Simulation summary

At the r2SCANh level, Mg₁₅HfBeSi₁₅As₂₄P₈ (P1, No. 1) shows a volume of the conventional unit cell (Z = 1) of 1445 Å³.
According to DFT (PBE), Al₃PSb₂ (P3m1, No. 156) has a volume of the conventional unit cell (6 atoms) of 161.1 Å³.
At the HSE06 hybrid DFT level, AgSnGeSe₄ (C2, No. 5) shows a volume of the conventional unit cell of 424.4 Å³, a number of formula units Z of 2 and a volume per atom of 30.32 Å³.
At the r2SCAN+rVV10 level, LiSrTeBr (R-3m, No. 166) shows a volume of the conventional unit cell (hexagonal axes) of 745.0 Å³ and a number of atoms in the cell of 24.
According to r2SCAN meta-GGA, Ca₃Pt₂Sn₄ (C2/m, No. 12) has a volume of the conventional unit cell (Z = 2) of 452.7 Å³.
At the MACE-MPA-0 (machine-learned potential) level, CaPtAl (P4/nmm, No. 129) shows a volume of the conventional unit cell (6 atoms) of 128.1 Å³.
At the r2SCAN meta-GGA level, Sc₃GaO₄ (P-1, No. 2) shows a volume of the conventional unit cell (80 atoms) of 1026 Å³.
At the r2SCAN+rVV10 level, Na₂AcPuTe₄ (P2/m, No. 10) shows a volume of the conventional unit cell (Z = 1) of 275.6 Å³ and a volume per atom of 34.45 Å³.
According to DFT (PBEsol), wurtzite-derived Mg₂PN₃ has a volume of the conventional unit cell of 259.4 Å³, a number of formula units Z of 4 and a volume per atom of 10.81 Å³.
At the PET-OMAD-S (machine-learned potential) level, BaPt₂As (I-42d, No. 122) shows a volume of the conventional unit cell (Z = 4) of 436.8 Å³ and a volume per atom of 27.30 Å³.
At the r2SCAN+D3(BJ) level, HfPtS4 (C2/m) shows a volume of the conventional unit cell (Z = 2) of 248.9 Å³.
At the MS2 level, double perovskite caesium sodium bismuth chloride shows a volume of the conventional unit cell of 1286 Å³ and a number of formula units Z of 4.
At the r2SCAN meta-GGA level, Pb3Bi2Ge3O12 (P63/m) shows a volume of the conventional unit cell of 626.8 Å³ and a number of atoms in the cell of 40.
According to DFT-LDA, Ti2MoAu (Fm-3m) has a volume of the conventional unit cell of 243.7 Å³ and a number of formula units Z of 4.
According to r2SCAN meta-GGA, sodium lutetium tetrafluoride (P3, No. 143) has a volume of the conventional unit cell (Z = 3) of 208.1 Å³.
According to r2SCAN meta-GGA, BaNiC₂ (P4/mmm, No. 123) has a volume of the conventional unit cell of 169.8 Å³ and a number of atoms in the cell of 8.
According to DFT (PBE), BaCdO2 (P4/mmm) has a volume of the conventional unit cell of 73.41 Å³ and a number of formula units Z of 1.
At the r2SCAN+rVV10 level, β-selenious anhydride shows a volume of the conventional unit cell of 167.2 Å³ and a number of formula units Z of 4.
According to DFT (PBEsol), Ni3Be2Si2 (R-3m) has a volume of the conventional unit cell (hexagonal axes, 21 atoms) of 218.4 Å³ and a volume per atom of 10.40 Å³.
At the DFT (PBEsol) level, Y₆Au₄AlGa (Pmmm, No. 47) shows a volume of the conventional unit cell of 268.8 Å³ and a number of formula units Z of 1.
According to r2SCAN meta-GGA, Y₄Ge₅Si₂ (C222₁, No. 20) has a volume of the conventional unit cell of 913.9 Å³, a number of formula units Z of 4 and a volume per atom of 20.77 Å³.
At the r2SCAN meta-GGA level, RbK₄CuBi₂ (R-3m, No. 166) shows a volume of the conventional unit cell (hexagonal axes, 24 atoms) of 918.1 Å³.
According to r2SCAN+rVV10, GaSnSe₃ (P-31m, No. 162) has a volume of the conventional unit cell of 258.8 Å³, a number of formula units Z of 2 and a volume per atom of 25.88 Å³.
At the r2SCAN meta-GGA level, Bi₂OS₂ (C2/m, No. 12) shows a volume of the conventional unit cell (Z = 4) of 484.5 Å³.
According to r2SCAN meta-GGA, CaHf4N6 (C2) has a volume of the conventional unit cell of 289.1 Å³ and a number of atoms in the cell of 22.
According to SevenNet-l3i5 (machine-learned potential), LiCe₂RuO₆ (C2/m, No. 12) has a volume of the conventional unit cell (20 atoms) of 241.6 Å³.
According to PET-OMAD-S (machine-learned potential), GePb2Si2C4Sn (P1) has a volume of the conventional unit cell of 160.6 Å³, a number of formula units Z of 1 and a volume per atom of 16.06 Å³.
According to r2SCAN+rVV10, BaCaV2Ni2Sb4 (C222) has a volume of the conventional unit cell of 467.4 Å³ and a number of formula units Z of 2.
At the r2SCAN meta-GGA level, Ba₂ZrIrO₆ (Fm-3m, No. 225) shows a volume of the conventional unit cell of 552.0 Å³, a number of atoms in the cell of 40 and a volume per atom of 13.80 Å³.
According to r2SCAN meta-GGA, B2 HfCo (Pm-3m) (remark: not the ground state) has a volume of the conventional unit cell of 31.61 Å³ and a number of atoms in the cell of 2.
According to GAM, In₂Al₅Sb₇ (R3m, No. 160) has a volume of the conventional unit cell (hexagonal axes) of 1381 Å³ and a number of atoms in the cell of 42.
According to r2SCAN meta-GGA, WNi₅Pt₆ (Immm, No. 71) has a volume of the conventional unit cell (24 atoms) of 322.8 Å³.